Simulation summary

Fd-3m CoCr2O4(100) on Fd-3m ZnCr2O4(100) | r2SCAN+rVV10 | work of separation: 5.93 J/m² | shortest distance across: 1.98 Å | interface dipole: -0.648 eV
cubic MgHfAgAu in F4̄3m, no. 216 | r2SCAN meta-GGA | interband ε2 (3 eV): 8.6 | interband ε2 (5 eV): 7.1
antiperovskite Mn₃NiN in Pm3̄m, no. 221 | r2SCAN meta-GGA | shear modulus: 85 GPa | Young's modulus: 212 GPa
LaAl4 in I4/mmm | r2SCAN meta-GGA | interband ε2 (3 eV): 19 | interband ε2 (5 eV): 7.2
Ca3Fe2O5Br2 in I4/mmm | r2SCAN+U+rVV10 | volume: 15.6 Å³/atom
hexagonal Zr₅CuSn₃ in P6₃/mcm, no. 193 | r2SCAN meta-GGA | volume: 21.1 Å³/atom
LiCuV4O12 in C2 | r2SCAN meta-GGA | electron mass (along b): 3.4 m_e | electron mass (at 3° from a): 8.6 m_e | electron mass (at 3° from the normal to the ab plane): 12 m_e
GaPSe2S2 in P21/c | r2SCAN+rVV10 | density: 3.62 g/cm³ | energy above competing phases: 9 meV/atom | cohesive energy: 3.45 eV/atom
CaIr2Ge2 in I4/mmm | r2SCAN meta-GGA | permittivity at 633 nm (ε1): 3.6 | permittivity at 633 nm (ε2): 15
tetragonal BaCdAsF in P4/nmm, no. 129, hole carriers | HSE06 + SOC | Seebeck coefficient at 900 K (doping 1e+18 per cm³): 658 μV/K | Seebeck coefficient at 900 K (doping 1e+19 per cm³): 461 μV/K | Seebeck coefficient at 900 K (doping 1e+20 per cm³): 270 μV/K | Seebeck coefficient at 900 K (doping 1e+21 per cm³): 106 μV/K
monoclinic Y₆SiP₂Te₃ in C2/m, no. 12 | r2SCAN+rVV10 | states at the Fermi level per eV per atom of its element (Y 4d): 0.54 | states at the Fermi level per eV per atom of its element (Si 3p): 0.11 | states at the Fermi level per eV per atom of its element (P 3p): 0.056 | states at the Fermi level per eV per atom of its element (Te 5s): 0.003 | states at the Fermi level per eV per atom of its element (Te 5p): 0.080
hexagonal MoRe₄C₃ in P6̄m2, no. 187, (101̄3) facet | r2SCAN meta-GGA | surface energy: 3.85 J/m2
rhombohedral Cu₆Zn₈Al in R3̄, no. 148 | r2SCAN meta-GGA | quadrupole coupling size (Al): 15.3 MHz | highest NQR line (Al): 4.58 MHz
rhombohedral MgRh₂SnO₆ in R3, no. 146, temperature: 300 K | r2SCAN meta-GGA | lattice thermal conductivity within one 100 nm grain (a): 11 W/(m K) | lattice thermal conductivity within one 100 nm grain (b): 11 W/(m K) | lattice thermal conductivity within one 100 nm grain (c): 11 W/(m K)
triclinic C₁₀H₁₄B₂CdCl₄N₂O₄ in P1̄, no. 2 | r2SCAN+rVV10 | field gradient Vzz (N): 1.43 ×10²¹ V/m² | field gradient's asymmetry (N): 0.43 | quadrupole coupling size (N): 0.705 MHz | highest NQR line (N): 0.605 MHz | field gradient Vzz (Cd): -4.01 ×10²¹ V/m² | field gradient's asymmetry (Cd): 0.31
triclinic BiGeF₅ in P1, no. 1, conduction-band electrons | HSE06 + SOC | Seebeck coefficient at 600 K (doping 1e+18 per cm³): -695 μV/K | Seebeck coefficient at 600 K (doping 1e+19 per cm³): -497 μV/K | Seebeck coefficient at 600 K (doping 1e+20 per cm³): -300 μV/K | Seebeck coefficient at 600 K (doping 1e+21 per cm³): -112 μV/K